{"formula": "La₄BCl₄", "sg": "C2/m", "xc": "r2SCAN+rVV10", "N(E_F) [per eV per atom]": 0.43}
{"formula": "FrPaZrTe₅", "sg": "Pmma", "xc": "r2SCAN+rVV10", "Pa 6d electron count per atom (filled states)": 2.8, "Pa 5f electron count per atom (filled states)": 1.8, "mean energy of the filled protactinium 5f states measured from the Fermi level [eV]": -1.32, "Zr 4d electron count per atom (filled states)": 3.0, "mean energy of the filled zirconium 4d states measured from the Fermi level [eV]": -2.79, "Te 5s electron count per atom (filled states)": 1.7}
{"formula": "tetragonal STO", "case": "diffusion of O-site S via O vacancies, q=+2", "xc": "HSE06", "remark": "this method missed its lab check", "E_m (3D) [eV]": 0.87}
{"formula": "BaPtTe", "sg": "P6₃/mmc", "case": "(11-20) surface, thickness t = 6.9 Å", "xc": "HSE06", "computed smallest direct gap [eV]": 1.087}
{"formula": "Sr₃Ce₂ThN₆", "sg": "C2/m", "xc": "HSE06", "computed E_gap [eV]": 2.03}
{"formula": "C₁₆H₁₄N₂O", "sg": "P2₁/m", "xc": "r2SCAN+rVV10", "Bader volume averaged over C sites [Å³]": 9.9, "Bader volume averaged over H sites [Å³]": 6.7, "Bader volume averaged over O sites [Å³]": 17.2, "Bader volume averaged over N sites [Å³]": 13.7}
{"formula": "pyrite-type PtBi2", "sg": "Pa-3", "xc": "r2SCAN+rVV10", "average net Bader charge per Pt atom [e]": -0.84, "average net Bader charge per Bi atom [e]": 0.42}
{"formula": "CrMoC₂", "sg": "P-6m2", "xc": "HSEsol", "remark": "without LO-TO splitting", "highest optical phonon frequency at Γ [cm-1]": 758}
{"formula": "Pm-3m PdCu3(111) on R-3m YOF(0001)", "xc": "r2SCAN+rVV10 with HSE06 band edges", "remark": "this method failed a lab check: a barrier's change between two metals on one substrate", "Schottky barrier height for electrons [eV]": 3.39, "Schottky barrier height for holes [eV]": 3.27}
{"formula": "GaAlSb₂", "sg": "P-4m2", "case": "valence-band holes", "xc": "HSE06 + spin-orbit coupling", "maximum power factor divided by relaxation time at room temperature [×10¹⁰ W/(m K² s)]": 4.8, "maximum power factor divided by relaxation time at 600 K [×10¹⁰ W/(m K² s)]": 16, "maximum power factor divided by relaxation time at 900 K [×10¹⁰ W/(m K² s)]": 35}
{"formula": "Nb2AlC MAX phase", "sg": "P63/mmc", "xc": "BEEF-vdW", "average volume per atom [A^3/atom]": 14.7}
{"formula": "Sc₄PS₄", "sg": "I4/m", "xc": "r2SCAN", "N(E_F) [per eV per atom]": 0.28}